With r2SCAN, we obtain for orthorhombic Fe2Co3Al (Cmmm, #65) an interband ε2 (3 eV) of 17 and an interband ε2 (5 eV) of 5.7. With r2SCAN, we obtain for orthorhombic Ca3Ga8Al3 (Immm, #71) an interband ε2 (3 eV) of 19 and an interband ε2 (5 eV) of 5.0. Calculations on Sc8CuC4 (I4/m) with r2SCAN yield an interband ε2 (3 eV) of 9.7 and an interband ε2 (5 eV) of 7.1. Calculations on cubic Pd2CuAs (Fm-3m, #225) with r2SCAN yield an interband ε2 (3 eV) of 12 and an interband ε2 (5 eV) of 5.8. Calculations on tetragonal Ti2Pd2Cu2GaAl (P-4m2, #115) with r2SCAN yield an interband ε2 (0.5 eV) of 4.6, an interband ε2 (0.75 eV) of 34, an interband ε2 (1 eV) of 44, an interband ε2 (1.25 eV) of 35, an interband ε2 (1.5 eV) of 22 and an interband ε2 (2 eV) of 14. With r2SCAN, we obtain for tetragonal Sc4TiCo5 (P4/mmm, #123) an interband ε2 (3 eV) of 19 and an interband ε2 (5 eV) of 9.8. With r2SCAN, we obtain for monoclinic TiPd8Sb2 (C2/m, #12) an interband ε2 (3 eV) of 16 and an interband ε2 (5 eV) of 6.7. With r2SCAN, we obtain for monoclinic MgRh2Ge2 (P21/m, #11) an interband ε2 (0.5 eV) of 22, an interband ε2 (0.75 eV) of 24, an interband ε2 (1 eV) of 24, an interband ε2 (1.25 eV) of 19, an interband ε2 (1.5 eV) of 16 and an interband ε2 (2 eV) of 14. Calculations on tetragonal Sc5Rh4Sn (P4/mmm, #123) with r2SCAN yield an interband ε2 (0.5 eV) of 63, an interband ε2 (0.75 eV) of 63, an interband ε2 (1 eV) of 44, an interband ε2 (1.25 eV) of 32, an interband ε2 (1.5 eV) of 23 and an interband ε2 (2 eV) of 15. Calculations on orthorhombic Ca2Hg (Pnma, #62) with r2SCAN yield an interband ε2 (3 eV) of 2.3 and an interband ε2 (5 eV) of 3.2. Calculations on orthorhombic SrNiSnAs (Cmcm, #63) with r2SCAN yield an interband ε2 (3 eV) of 9.6 and an interband ε2 (5 eV) of 7.2. With r2SCAN, we obtain for tetragonal DyNiSb2 (P4/nmm, #129) an interband ε2 (3 eV) of 11 and an interband ε2 (5 eV) of 8.8. With r2SCAN, we obtain for Ca2MgZn3Si4 (P-4m2) an interband ε2 (3 eV) of 26 and an interband ε2 (5 eV) of 6.9. Calculations on rhombohedral Sc2MgPd4Sn (R-3m, #166) with r2SCAN yield an interband ε2 (0.5 eV) of 87, an interband ε2 (0.75 eV) of 53, an interband ε2 (1 eV) of 39, an interband ε2 (1.25 eV) of 25, an interband ε2 (1.5 eV) of 12 and an interband ε2 (2 eV) of 6.3. With r2SCAN+rVV10, we obtain for tetragonal AcCuSb2 (P4/nmm, #129) an interband ε2 (3 eV) of 19 and an interband ε2 (5 eV) of 8.6. Calculations on Hf5In3 (P4/mmm) with r2SCAN yield an interband ε2 (0.5 eV) of 26, an interband ε2 (0.75 eV) of 23, an interband ε2 (1 eV) of 22, an interband ε2 (1.25 eV) of 25, an interband ε2 (1.5 eV) of 23 and an interband ε2 (2 eV) of 23. With r2SCAN, we obtain for rhombohedral La2RuZn16 (R3m, #160) an interband ε2 (3 eV) of 13 and an interband ε2 (5 eV) of 8.8. With r2SCAN, we obtain for tetragonal Zr4RuRh3 (P4/mmm, #123) an interband ε2 (3 eV) of 13 and an interband ε2 (5 eV) of 12. With r2SCAN, we obtain for hexagonal YAuSi (P-6m2, #187) an interband ε2 (0.5 eV) of 10, an interband ε2 (0.75 eV) of 20, an interband ε2 (1 eV) of 22, an interband ε2 (1.25 eV) of 24, an interband ε2 (1.5 eV) of 19 and an interband ε2 (2 eV) of 11. Calculations on monoclinic Ca2Ir2Ge2B (C2/m, #12) with r2SCAN yield an interband ε2 (0.5 eV) of 18, an interband ε2 (0.75 eV) of 26, an interband ε2 (1 eV) of 21, an interband ε2 (1.25 eV) of 14, an interband ε2 (1.5 eV) of 18 and an interband ε2 (2 eV) of 11. With r2SCAN+rVV10, we obtain for cubic Ag3TiSe4 (P-43m, #215) an interband ε2 (3 eV) of 7.9 and an interband ε2 (5 eV) of 3.0. Calculations on cubic Ta6RhPt (Pm-3, #200) with r2SCAN yield an interband ε2 (3 eV) of 16 and an interband ε2 (5 eV) of 10. With r2SCAN, we obtain for BaAg2In4 (Cmmm) an interband ε2 (0.5 eV) of 57, an interband ε2 (0.75 eV) of 49, an interband ε2 (1 eV) of 47, an interband ε2 (1.25 eV) of 41, an interband ε2 (1.5 eV) of 34 and an interband ε2 (2 eV) of 21. Calculations on SrCaCuAu (Amm2) with r2SCAN yield an interband ε2 (0.5 eV) of 45, an interband ε2 (0.75 eV) of 39, an interband ε2 (1 eV) of 27, an interband ε2 (1.25 eV) of 16, an interband ε2 (1.5 eV) of 12 and an interband ε2 (2 eV) of 11.